Simulation summary

Formula; Space group; System; Theory; Result
PbUO4; Pbcm; mobile holes (h⁺); r2SCAN+SOC; "Seebeck coefficient (1e+18 cm⁻³ doping, 900 K) 635 μV K⁻¹; Seebeck coefficient (1e+19 cm⁻³ doping, 900 K) 439 μV K⁻¹; Seebeck coefficient (1e+20 cm⁻³ doping, 900 K) 245 μV K⁻¹; Seebeck coefficient (1e+21 cm⁻³ doping, 900 K) 79 μV K⁻¹"
InAsS4; I-4; mobile holes (h⁺); HSE06+SOC; "Seebeck coefficient (1e+18 cm⁻³ doping, 900 K) 803 μV K⁻¹; Seebeck coefficient (1e+19 cm⁻³ doping, 900 K) 605 μV K⁻¹; Seebeck coefficient (1e+20 cm⁻³ doping, 900 K) 408 μV K⁻¹; Seebeck coefficient (1e+21 cm⁻³ doping, 900 K) 218 μV K⁻¹"
SrMgSi; Pnma; -; HSE06+SOC; "σ_c/τ (undoped, 300 K) 0.0010 ×10¹⁸ per Ω m s; σ_c/τ (undoped, 600 K) 0.10 ×10¹⁸ per Ω m s; σ_c/τ (undoped, 900 K) 0.70 ×10¹⁸ per Ω m s"
Zr4SiGe; I422; -; DFT-r2SCAN; mean atomic volume 20 A^3/atom